Computed values

With DFT-r2SCAN, we obtain for Y3HfAs4 (Cmmm) a field gradient Vzz (Hf) of -2.77 ×10²¹ V/m², a field gradient's asymmetry (Hf) of 0.94, a quadrupole coupling size (Hf) of 226 MHz and a highest NQR line (Hf) of 43.9 MHz.
With DFT-r2SCAN, we obtain for Sr2Ca6IrAu (Fm-3m) a field gradient Vzz (Au) of 0.00 ×10²¹ V/m².